formula	functional	remark	result
hexagonal Si₃N₄ (10-10) covered by cubic LiZn (111)	r2SCAN+rVV10	this method failed a lab check: work of separation	interface separation energy 2.45 J/m²
Pm-3m PbTiO3(110) on F-43m BP(110)	r2SCAN+rVV10	-	interface separation energy 1.74 J/m²; shortest nearest-neighbor distance across the interface 1.42 Å; interfacial dipole -1.75 eV
cubic GaAs (110) covered by tetragonal FePt (001)	r2SCAN+rVV10	this method failed a lab check: work of separation	interface separation energy 2.47 J/m²
CuZn (110)/baddeleyite-type ZrO₂ (001) stack	r2SCAN+rVV10	this method failed a lab check: a work of adhesion's change between two substrates	work of interfacial separation per unit area 0.89 J/m²; work of adhesion (lesser of the work of separation and twice the metal surface energy) 0.89 J/m²; Young–Dupré contact angle 117 °
hexagonal BaAg₅ (10-10) covered by tetragonal TiAlN₂ (001) [rock salt (100)]	r2SCAN+rVV10	-	interface separation energy 1.48 J/m²; shortest nearest-neighbor distance across the interface 2.48 Å; work function of the film minus that of the substrate -2.43 eV
chalcopyrite MgGeP₂ (001) covered by cubic Si (100), lattice match 3	r2SCAN+rVV10	-	interface separation work (W_sep) 1.89 J/m²; distance between the closest film and substrate atoms 2.16 Å; interfacial dipole -0.34 eV
C2/c PrNbO4(22-1) on C2/c MgGeO3(11-1)	r2SCAN+rVV10	-	interface separation energy 1.39 J/m²; shortest nearest-neighbor distance across the interface 1.93 Å; interfacial dipole 0.90 eV
orthorhombic InBr (010) covered by rhombohedral RbHoO₂ (0001), lattice match 2	r2SCAN+rVV10	-	interface separation energy 0.208 J/m²; shortest nearest-neighbor distance across the interface 3.62 Å; interfacial dipole -1.76 eV